First-principles data

Crystal  Symmetry  Theory  CIELAB lightness  Colour parameter a*  CIELAB yellow-blue coordinate b*  Chroma C*
MgPt3O8  R-3m  r2SCAN+rVV10  50  -3  -5  6
orthorhombic La2Mg4RuCu  Amm2, no. 38  r2SCAN  80  1  2  2
Ca2YGaO  P4/mmm  r2SCAN  74  1  -2  2
orthorhombic Ca2PdIn3  Pmm2, no. 25  r2SCAN  83  -6  11  12
Sc2HfPt3  Immm  r2SCAN  78  -1  6  7
orthorhombic YHfGa3  Cmcm, no. 63  r2SCAN  73  2  2  3
Ba2Ga5Al3  P-4m2  r2SCAN  82  -1  -3  3
tetragonal YScPdZn  P4mm, no. 99  r2SCAN  74  5  12  13